Calculated properties

Task: estimate the r²SCAN+rVV10 result for Tl$_{2}$MgZrSe$_{4}$ in I-42m.
Answer: net magnetic moment 0.00 μB per formula unit

Task: estimate the r²SCAN+U result for Y$_{7}$AlW$_{8}$O$_{32}$ in P1.
Answer: total magnetic moment per formula unit 8.00 Bohr magnetons

Task: estimate the r2SCAN result for alpha-CaZn$_{2}$(PO$_{4}$)$_{2}$.
Answer: total magnetic moment per formula unit 0.00 Bohr magnetons

Task: estimate the r²SCAN+rVV10 result for Rb$_{5}$As$_{2}$Br$_{2}$ in Cmce.
Answer: net moment 0.00 μB/formula unit

Task: estimate the r2SCAN result for Sc3PdN in Pm-3m.
Answer: total magnetic moment 1.31 μB/formula unit

Q: What does PBEsol give for Ba$_{2}$SiVS$_{6}$ in P-3m1 (remark: another spin order may be lower)?
A: The magnetic moment is 1.0 μB/formula unit.

Task: estimate the r2SCAN result for Cu$_{2}$HgS$_{2}$ in C2.
Answer: magnetic moment 0.00 μB/formula unit

Q: What does r2SCAN give for HfBe2 in P6/mmm?
A: The magnetic moment is 0.00 μB/formula unit.

Task: estimate the r2SCAN result for Y$_{2}$MnFeO$_{6}$ in P-6m2 (remark: not the ground state).
Answer: total spin moment 8.88 μB per formula unit

Task: estimate the HSE06 result for Fe$_{2}$GeO$_{5}$ in Cmcm (remark: other calculations of this phase find no net moment).
Answer: total spin moment 10.0 μB per formula unit

Task: estimate the r²SCAN+rVV10 result for Sr2Dy2CuAuTe3Se3 in P21/m (remark: 4f moments left out).
Answer: total magnetic moment 0.00 μB/formula unit

Q: What does WC give for TiNiAl2 in I4/mmm (remark: another spin order may be lower)?
A: The total spin moment per formula unit is 0.81 μB.

Q: What does LDA give for Mg$_{2}$MnCdS$_{2}$Te$_{2}$ in Cm (remark: another spin order may be lower)?
A: The total spin moment is 5.00 μB/formula unit.

Q: What does r2SCAN give for Ti5N4 in I4/m (remark: the magnetic order is undecided)?
A: The magnetic moment is 0.00 μB per formula unit.

Task: estimate the r²SCAN+rVV10 result for CaNiAl$_{2}$ in Cmcm.
Answer: total spin moment per formula unit 0.00 μB

Task: estimate the HSE06 result for Fe$_{4}$Co$_{2}$SnSi in P-4m2.
Answer: net magnetic moment 14.13 μB per formula unit